Simulation summary

Formula	Space group	experiment	Functional	Largest atomic moment [μB]	Magnetisation [T]	Lead of parallel spins over the best other order [meV per magnetic atom]
RbFeBr3	I4/mcm	RbFeBr3 (P63cm): ordered moment 2.7 μB (powder, for Fe, 1.7 K, collinear model, one-third of Fe moments zero, neutron diffraction)	r²SCAN	3.47	0.00	-94